Calculations on VSbO4 (space group I4_1md, tetragonal) (T/K = 600) with r²SCAN yield a percentage ratio of third-order to harmonic forces under classical thermal sampling of 19, a percentage contribution of four-phonon processes to the scattering of heat-carrying phonons of 4 and a 100 × κC/(κP + κC) of 4.
Calculations on the (0001) facet of Mo2Ra3O9 (space group R-3m, rhombohedral) with r²SCAN+U (remark: about 1.6 eV more on a face of like energy; the crystal distorts in a learned potential) yield a surface semilocal EA of 2.16 eV and a surface semilocal ionization energy of 4.62 eV.
With r²SCAN, we obtain for ZnMg2SeS2 (space group Cmc2_1, orthorhombic) an electron Fröhlich parameter αe of 0.739, an electron-polaron binding energy Eb of 33 meV, a polaron effective mass m*p (electron) of 0.27 m0, a Fröhlich polaron coupling constant for holes of 1.85, a polaron binding energy for holes of 85 meV and a m* (hole polaron) of 2.2 m0.
Calculations on IrRh5S8 (space group F-43m, cubic) with r²SCAN yield a 11 component of the elastic stiffness tensor in Voigt notation of 177 GPa, a 12 component of the elastic stiffness tensor in Voigt notation of 139 GPa and a 44 component of the elastic stiffness tensor in Voigt notation of 32.4 GPa.
With r²SCAN shifted to the HSE06 gap, we obtain for Ag3PO4 (space group Pmn21) a refractive index n (λ → ∞) of 1.93, a high-frequency dielectric constant ε∞ of 3.73, a real part of the complex refractive index at 589 nm of 2.01, a birefringence Δn at long wavelengths of 0.037, a birefringence (λ = 589 nm) of 0.062 and a photon energy at which the direct absorption coefficient reaches 1 μm⁻¹ of 2.58 eV. In the lab, Ag3PO4 (cubic H2_1, P-43n) shows a refractive index of 1.975 (at 589 nm).
Calculations on Cr4NbTa (space group F-43m, cubic) with SevenNet-l3i5 (machine-learned potential) yield a GH of 62.09 GPa, a Young's modulus (Voigt–Reuss–Hill average) of 170.6 GPa, a single-crystal elastic constant C11 of 287.4 GPa, a single-crystal elastic constant C12 of 193.8 GPa, a single-crystal elastic constant C44 of 74.98 GPa and a ν_VRH of 0.374.
Calculations on holes in BaP2 (space group P21/c) with r²SCAN with spin–orbit coupling (remark: The undoped crystal's own electrons and holes change the coefficient by 10 μV/K or more up to 10¹⁸ per cm³ at 600 K and up to 10¹⁹ at 900 K, and the second set's often at heavier doping and lower temperature too. Those values hang on the gap, and on giving electrons and holes the same relaxation time. r2SCAN usually makes a gap too narrow. HSE06 gives these bands a gap of 1.12 eV) yield a (S²σ/τ)_max at T = 300 K of 13 ×10¹⁰ W/(m K² s), a (S²σ/τ)_max at T = 600 K of 34 ×10¹⁰ W/(m K² s) and a (S²σ/τ)_max at T = 900 K of 49 ×10¹⁰ W/(m K² s).
With r²SCAN+rVV10, we obtain for C38H36 (space group P-1) a heat of formation of 0.01 eV per atom.
With r²SCAN, we obtain for NaBa4CuO10C2 (space group I-42m, tetragonal) a modulus of rigidity of 35.0 GPa, an E-modulus of 91.1 GPa, a Poisson's ratio ν of 0.30, a density of 5.20 g cm⁻³, a K of 76.5 GPa and an AU of 1.1.
With HSE06, we obtain for In vacancy in bixbyite In2O3 (space group Ia-3) (remark: v_In(+2) can rearrange into a lower defect; the host may rearrange around v_In(+2); shallow levels aren't counted) a maximum stable defect charge q of 2 e.
Calculations on PdCs2TeO6 (space group P-3m1, trigonal) with r²SCAN yield an electron band mass of 4.33 m0.
With r²SCAN, we obtain for TiCa2GeO6 (space group P4/mmm, tetragonal) an effective mass of conduction electrons within the a–b plane of 5.6 m0 and an electron effective mass along c of 0.78 m0.
Calculations on Bi4Hf5 (space group I4/m, tetragonal) with r²SCAN+rVV10 yield an atomic volume of 25.8 Å3/atom.
Calculations on the (20-1) facet of Ta5HfC5 (space group C2/m, monoclinic) with r²SCAN yield a surface energy σ of 2.07 J/m^2.
With r²SCAN+rVV10, we obtain for AuAsS (space group Pca2_1, orthorhombic) a distance between the nearest arsenic and sulfur atoms of 2.27 Å and a distance between the nearest gold and sulfur atoms of 2.44 Å.
With r²SCAN, we obtain for the (10-11) facet of Cu2Ni3 (space group R-3m, rhombohedral) (t_film = 4.3 Å) a density of states N(E) averaged over approximately EF ± 0.2 eV of 0.748 states/eV per atom, a spin polarization near the Fermi level of -56.07 % and a largest local spin magnetic moment μ_spin of 0.902 μ_B.
With HSE06 with spin–orbit coupling, we obtain for Ag3P11 (space group Cm, monoclinic) an intrinsic S at T = 900 K (DOS scattering model) of 711 uV/K.
Calculations on TaAu3 (space group P4/mmm) with r²SCAN yield a Ta 5d orbital occupancy per atom of 4.1, a mean energy of the filled tantalum 5d states measured from the Fermi level of -2.71 eV, an Au 5d orbital occupancy per atom of 9.6 and a mean energy of the filled gold 5d states measured from the Fermi level of -4.85 eV.
With r²SCAN, we obtain for Cu3YBa6O11 (space group Cm, monoclinic) an O 2p orbital occupancy per atom of 5.2 and a centre of gravity of the occupied O 2p states with respect to the top of the valence band of -1.97 eV.
With r²SCAN, we obtain for Al8Ag4CaSi (space group P4mm, tetragonal) a modulus of rigidity of 35.8 GPa, an E-modulus of 94.3 GPa, a Poisson's ratio ν of 0.32, a density of 4.50 g cm⁻³, a K of 86.3 GPa and an AU of 0.38.
Calculations on RbBrO3 (space group R3m, rhombohedral) with r²SCAN (remark: signs depend on the cell's orientation) yield a bare electronic contribution to r33 of -1.32 pm/V, a bare electronic contribution to r51 of -0.87 pm/V, a bare electronic contribution to r13 of -0.74 pm/V and a bare electronic contribution to r22 of 0.33 pm/V.
With r²SCAN, we obtain for MoPt3 (space group I4/mmm) a Mo 4d PDOS at EF (states/eV/Mo atom) of 1.34 and a Pt 5d PDOS at EF (states/eV/Pt atom) of 0.37.
Calculations on a vacant Si site in CdSiAsP (space group I2_12_12_1, orthorhombic) with r²SCAN with HSE06 band edges (remark: further charges may be stable) yield a (2+/+) thermodynamic transition level above the valence band edge of 0.47 eV, a (2+/+) thermodynamic transition level below the conduction band edge of 1.38 eV, a (+/0) thermodynamic transition level above the valence band edge of 0.47 eV, a (+/0) thermodynamic transition level below the conduction band edge of 1.38 eV, a (0/3-) thermodynamic transition level above the valence band edge of 1.40 eV and a (0/3-) thermodynamic transition level below the conduction band edge of 0.45 eV.
With r²SCAN, we obtain for GaIn3Sc2N6 (space group C2/m, monoclinic) a mh* (harmonic average over directions) of 0.603 m0.
With r²SCAN+U, we obtain for UHg2CsI6 (space group R-3, rhombohedral) an atomic volume of 50.2 Å3/atom.
With r²SCAN, we obtain for SnIrNiLaP (space group P4/nmm, tetragonal) a P 3p orbital occupancy per atom of 3.7 and a mean energy of the filled phosphorus 3p states measured from the Fermi level of -3.98 eV.
Calculations on LaI2Cl (space group Cmcm, orthorhombic) with HSE06 yield a computed direct gap Eg^dir of 3.61 eV, a computed band gap with SOC of 3.37 eV and a computed spin-orbit-corrected direct band-gap energy of 3.41 eV.
With r²SCAN+rVV10, we obtain for Ba6Bi2PSe (space group P21/c) an average Bader volume per Ba atom of 34.8 Å^3, an average Bader volume per Bi atom of 68.5 Å^3, an average Bader volume per P atom of 42.7 Å^3 and an average Bader volume per Se atom of 43.0 Å^3.
With r²SCAN+rVV10, we obtain for Ir2La6SeS3 (space group C2/m, monoclinic) a reflectivity at 450 nm of 36 %, a reflectivity at 550 nm of 27 %, a reflectivity at 633 nm of 20 % and a reflectivity at 650 nm of 19 %.
With HSE06, we obtain for Co3Ca2O8 (space group P6_3mc, hexagonal) a computed direct gap Eg^dir of 2.15 eV.
Calculations on CrMn2SbN (space group P4/mmm) with r²SCAN yield a reflectivity at 450 nm of 49 %, a reflectivity at 550 nm of 54 %, a reflectivity at 633 nm of 52 % and a reflectivity at 650 nm of 51 %.
With r²SCAN, we obtain for Cu2TbLiP2 (space group P-3m1, trigonal) a ⟨ε2^inter⟩ (800–2500 nm) of 11.